- SrHgCl$_6$ (P$\bar{1}$, No. 2): r²SCAN+rVV10 mean Bader charge (Sr) 1.63 e, mean Bader charge (Hg) 0.93 e, mean Bader charge (Cl) -0.43 e
- Fr$_2$RbBiF$_6$ (P2$_1$/c, No. 14): r2SCAN mean Bader charge (Fr) 0.93 e, mean Bader charge (Rb) 0.90 e, mean Bader charge (Bi) 2.20 e, mean Bader charge (F) -0.83 e
- C18H14N2O (C2/c): r²SCAN+rVV10 mean Bader charge (C) 0.15 e, mean Bader charge (H) 0.07 e, mean Bader charge (O) -1.14 e, mean Bader charge (N) -1.27 e
- Al$_2$SnTe (I$\bar{4}$2d, No. 122): r²SCAN+rVV10 mean Bader charge (Al) 1.62 e, mean Bader charge (Sn) -1.79 e, mean Bader charge (Te) -1.44 e
- V$_{12}$CrGa$_3$ (Pmmm, No. 47): r2SCAN mean Bader charge (V) 0.36 e, mean Bader charge (Cr) -0.78 e, mean Bader charge (Ga) -1.18 e
- Cu$_2$Al$_6$O$_5$(BO$_3$)$_4$ (Cm, No. 8): r²SCAN+U mean Bader charge (Cu) 1.25 e, mean Bader charge (Al) 2.59 e, mean Bader charge (B) 2.43 e, mean Bader charge (O) -1.63 e
- Sr2MgPd2 (Fdd2): r2SCAN mean Bader charge (Sr) 1.27 e, mean Bader charge (Mg) 1.05 e, mean Bader charge (Pd) -1.79 e
- CaRh$_6$Sb$_3$As (P$\bar{6}$m2, No. 187): r2SCAN mean Bader charge (Ca) 1.40 e, mean Bader charge (Rh) -0.37 e, mean Bader charge (Sb) 0.24 e, mean Bader charge (As) 0.10 e
- K$_2$PtAs$_2$ (Cmcm, No. 63): r²SCAN+rVV10 mean Bader charge (K) 0.78 e, mean Bader charge (Pt) -0.55 e, mean Bader charge (As) -0.50 e
- Cu$_2$MoBr$_6$ (C2/m, No. 12): r²SCAN+U+rVV10 mean Bader charge (Cu) 0.70 e, mean Bader charge (Mo) 1.53 e, mean Bader charge (Br) -0.49 e
- Ge(PO$_4$)(OH) (P2$_1$/c, No. 14): r2SCAN mean Bader charge (Ge) 2.70 e, mean Bader charge (H) 0.65 e, mean Bader charge (P) 3.92 e, mean Bader charge (O) -1.45 e
- SrNiAgGe$_2$ (I$\bar{4}$m2, No. 119): r2SCAN mean Bader charge (Sr) 1.39 e, mean Bader charge (Ni) -0.21 e, mean Bader charge (Ag) -0.35 e, mean Bader charge (Ge) -0.41 e
- Sc$_3$CoIr$_2$Sn$_3$ (P$\bar{6}$2m, No. 189): r2SCAN mean Bader charge (Sc) 1.59 e, mean Bader charge (Co) -0.74 e, mean Bader charge (Ir) -1.82 e, mean Bader charge (Sn) -0.12 e
- Mg2Pd5Al (Pbam): r2SCAN mean Bader charge (Mg) 1.61 e, mean Bader charge (Pd) -1.01 e, mean Bader charge (Al) 1.82 e
- tetragonal AgInS$_2$: r2SCAN mean Bader charge (Ag) 0.43 e, mean Bader charge (In) 1.35 e, mean Bader charge (S) -0.89 e
- NaUF5 (P21/c): r²SCAN+U mean Bader charge (Na) 0.92 e, mean Bader charge (U) 2.86 e, mean Bader charge (F) -0.75 e
- C$_{17}$H$_{11}$BCl$_2$F$_2$N$_2$O$_2$ (P$\bar{1}$, No. 2): r²SCAN+rVV10 mean Bader charge (F) -0.86 e
- LaY$_2$Ni$_9$ (R$\bar{3}$m, No. 166): r2SCAN mean Bader charge (La) 1.37 e, mean Bader charge (Y) 1.53 e, mean Bader charge (Ni) -0.49 e
- Pd$_6$GeSb (P4/mmm, No. 123): r2SCAN mean Bader charge (Pd) -0.19 e, mean Bader charge (Ge) 0.47 e, mean Bader charge (Sb) 0.65 e
- CsAgIrF$_6$ (C2, No. 5): r2SCAN mean Bader charge (Cs) 0.96 e, mean Bader charge (Ag) 0.81 e, mean Bader charge (Ir) 2.15 e, mean Bader charge (F) -0.65 e
- GdOF (P4/nmm, No. 129): r2SCAN mean Bader charge (Gd) 2.21 e, mean Bader charge (O) -1.37 e, mean Bader charge (F) -0.84 e
- FeRu3Al4 (I4/mmm): r2SCAN mean Bader charge (Fe) -0.57 e, mean Bader charge (Ru) -2.43 e, mean Bader charge (Al) 1.96 e
- Ir$_4$Zn$_5$Ga (C2/m, No. 12): r2SCAN mean Bader charge (Ir) -0.81 e, mean Bader charge (Zn) 0.51 e, mean Bader charge (Ga) 0.71 e
- KNaAgPS$_4$ (I$\bar{4}$, No. 82): r2SCAN mean Bader charge (K) 0.84 e, mean Bader charge (Na) 0.86 e, mean Bader charge (Ag) 0.43 e, mean Bader charge (P) 1.54 e, mean Bader charge (S) -0.92 e
- Fe$_4$Co (Fmmm, No. 69): r2SCAN mean Bader charge (Fe) 0.03 e, mean Bader charge (Co) -0.13 e
- Y$_2$TaB$_6$ (P6/mmm, No. 191): r2SCAN mean Bader charge (Y) 1.61 e, mean Bader charge (Ta) 1.39 e, mean Bader charge (B) -0.77 e
- SrCuIrO$_5$ (C2/c, No. 15): r²SCAN+U mean Bader charge (Sr) 1.66 e, mean Bader charge (Cu) 1.18 e, mean Bader charge (Ir) 2.30 e, mean Bader charge (O) -1.03 e
- Ba3LaO4 (I4/mmm): r2SCAN mean Bader charge (Ba) 1.35 e, mean Bader charge (La) 1.86 e, mean Bader charge (O) -1.48 e
- CsBeCrS3 (Cmcm): r2SCAN mean Bader charge (Cs) 0.82 e, mean Bader charge (Be) 1.68 e, mean Bader charge (Cr) 1.43 e, mean Bader charge (S) -1.31 e
- Fr$_3$PaTe$_4$ (Cmmm, No. 65): r²SCAN+rVV10 mean Bader charge (Fr) 0.76 e, mean Bader charge (Pa) 1.93 e, mean Bader charge (Te) -1.05 e
- Mn$_4$Rh$_8$Ga$_3$Ge (R$\bar{3}$m, No. 166): r2SCAN mean Bader charge (Mn) 0.87 e, mean Bader charge (Rh) -0.68 e, mean Bader charge (Ga) 0.54 e, mean Bader charge (Ge) 0.36 e
- MgRuZn$_6$ (C2/m, No. 12): r2SCAN mean Bader charge (Mg) 1.58 e, mean Bader charge (Ru) -0.98 e, mean Bader charge (Zn) -0.10 e